First-principles data

hexagonal yttrium disilicide, single point on the r2SCAN geometry; RPA; formation energy: -0.50 eV/atom
Y3VO7 (C222_1); r²SCAN; max. electronic part of the linear EO coefficient r: 0.16 pm/V
BaAg3In (I4mm); r²SCAN; Ag–In nearest-neighbor distance: 2.76 Å; Ba–Ag nearest-neighbor distance: 3.58 Å
Na4Ce2Cl9 (P-3c1); r2SCAN+U; magnetisation μ0M: 0.084 T
YPtZn11 (C2/m); r²SCAN; principal EFG component Vzz at the Y site: -2.44 ×10²¹ V/m²; asymmetry parameter η of the Y EFG tensor: 0.00
LuHOSe (P2_1/m); HSE06; calculated minimum vertical band gap: 3.800 eV
YNb3S6 (P6_3/mcm); r2SCAN shifted to the HSE06 gap; calculated absorption onset relative to the band gap: 0.87 eV; direct absorption onset at α = 10 μm⁻¹: 2.05 eV; direct-transition absorption coefficient α(589 nm): 16 per μm; ideal solar conversion efficiency of a 0.5 micron thick PV cell without phonon-assisted absorption: 11.2 %
NpTa3O10 (Fddd); r2SCAN+U; energy above hull (E_hull): 0.0 meV/atom; density ρ: 8.20 g/cm^3
Ba5Mg4Ga (P4/mmm); r²SCAN; imaginary part of the interband dielectric function at 3 eV: 7.0; imaginary part of the interband dielectric function at 5 eV: 2.1
CdSiSb2 (I-42d); r2SCAN+rVV10; density ρ: 5.33 g/cm^3; signed distance to the hull of all other phases (positive above): 79 meV/atom; cohesive energy (E_coh): 2.90 eV/atom
ordered Sn0.5Ge0.5Se0.5Te0.5 (P2_1/m); r2SCAN+rVV10; electron effective mass: 0.21 m0
CaLaBiTe (R3m), conduction-band electrons; r2SCAN + SOC (remark: The undoped crystal's own electrons and holes change the coefficient by 10 μV/K or more up to 10¹⁸ per cm³ at 300 K, up to 10¹⁹ at 600 K and up to 10²⁰ at 900 K, and the second set's often at heavier doping and lower temperature too. Those values hang on the gap, and on giving electrons and holes the same relaxation time. r2SCAN usually makes a gap too narrow. HSE06 gives these bands a gap of 0.14 eV); thermoelectric power at 300 K and a carrier density of 1e+18 cm⁻³: -239 uV/K; thermoelectric power at 300 K and a carrier density of 1e+19 cm⁻³: -268 uV/K; thermoelectric power at 300 K and a carrier density of 1e+20 cm⁻³: -108 uV/K; thermoelectric power at 300 K and a carrier density of 1e+21 cm⁻³: -28 uV/K
CaMn3V4O12 (C2/m); r2SCAN+U; transport spin polarization Pt: 100 %
YZnAsO (P4/nmm), Zr_Y defect; HSE06 (remark: further charges may be stable); (1+/0) charge transition level above the VBM: 1.35 eV; (1+/0) charge transition level below the CBM: 0.45 eV
Ba2Ca5 (R-3m); r²SCAN; number of interstitial electrons per formula unit: 0.11
Au3NbTe4 (P-43m), Ba_Au defect; HSE06 (remark: further charges may be stable); (1+/0) charge transition level above the VBM: 1.00 eV; (1+/0) charge transition level below the CBM: 0.57 eV
P-4m2 InGaP2(100) [zincblende (110)] on I-42d CuInSe2(110); r2SCAN+rVV10 with HSE06 band edges (remark: not checked against measurements); valence band offset Ev(InGaP2) − Ev(CuInSe2): -0.16 eV; conduction band offset Ec(InGaP2) − Ec(CuInSe2): 0.87 eV
Zn2Ga12Al5 (C2/m); r²SCAN; Zn–Ga nearest-neighbor distance: 2.65 Å; shortest Al–Al distance: 2.68 Å; Ga–Al nearest-neighbor distance: 2.71 Å
SrAgSi (I-4m2), Au_Ag defect, substituted fraction x = 1/10; r²SCAN; lattice parameter a: 4.447 Å; unit-cell edge length c: 15.19 Å; average of the 3 shortest interatomic distances from the doping site: 2.593 Å; volume change per atom: -0.327 %
ordered Cd0.6Hg0.4Se0.2Te0.8 (R3m); HISS; electron effective mass: 0.07 m0
TbDyAg2Te4 (Cmm2); HSE06 (remark: 4f levels left out); calculated Eg^dir: 1.47 eV; calculated band gap with SOC: 1.35 eV; calculated direct band gap with SOC: 1.39 eV
PdGe2 (Fm-3m); r²SCAN; imaginary part of the interband dielectric function at 3 eV: 13; imaginary part of the interband dielectric function at 5 eV: 7.1
Mg3Al2Se6 (R3), T = 600 K; r2SCAN+rVV10; upper cut-off frequency enclosing 50% of the integrated spectral thermal conductivity κ(ω): 34 1/cm; upper cut-off frequency enclosing 90% of the integrated spectral thermal conductivity κ(ω): 104 1/cm
Y3Cu4Ge4 (Immm); MACE-MPA-0 (machine-learned potential); formation energy: -0.65 eV/atom
Mg3Au4Ga4 (Immm); r²SCAN; reflectance at 450 nm: 64 %; reflectance at 550 nm: 66 %; reflectance at 633 nm: 70 %; reflectance at 650 nm: 71 %
Y4P3S (I4/mmm); r²SCAN; average volume of yttrium atoms by Bader partitioning: 15.0 Å^3; average volume of phosphorus atoms by Bader partitioning: 30.6 Å^3; average volume of sulfur atoms by Bader partitioning: 27.7 Å^3
Cs2PbBr2Cl4 (I4/mmm); r2SCAN+rVV10; mh* (ab plane): 2.6 m0; hole effective mass along [001]: 1.2 m0
ScAg3As2O8 (C2/m); r²SCAN (remark: doubtful); directionally averaged hole effective mass (harmonic mean): 3.643 m0
TaIrNi2 (P4/mmm), lattice parameters set to TaCoNi2 values; r2SCAN+SOC; magnetic moment per atom: 0.00 μB per atom
zincblende indium(III) nitride, [111] axis strained uniaxially by +1.2%; HSE06; calculated minimum vertical band gap: 0.435 eV [measured: unstrained InN (zincblende, F-43m): band gap 0.61 eV (direct)]
CuZnF5 (C2/m); SevenNet-0 (machine-learned potential); lowest optical phonon frequency at Γ (imaginary shown as negative): -30.33 1/cm
antiperovskite Ca3BiN (Pm-3m), Te on Bi's site, in the growth that favours it most; r2SCAN with HSE06 band edges; E_form (EF at midgap): -0.41 eV